Calculated properties

Formula, Space group, Theory, Minimum optical phonon frequency ω_min at the Γ point (imaginary modes negative) [cm-1]
In2AlP2As, Cm, PBEsol, 42.46